Simulation summary

With DFT (LDA), we obtain for InAlS2 (C2/m) (remark: doubtful: it includes the strain energy of another functional's geometry) an E_form of -0.85 eV per atom.
With DFT (r2SCAN), we obtain for tetragonal SrAuZn₂Ge (I4mm, No. 107) an E_form of -0.53 eV per atom.
With DFT (r2SCAN), we obtain for orthorhombic TaCuAl (Amm2, No. 38) an E_form of -0.29 eV per atom.
With DFT (r2SCAN), we obtain for rhombohedral Sc₄RhPd₂Au (R3̄m, No. 166) an E_form of -0.92 eV per atom.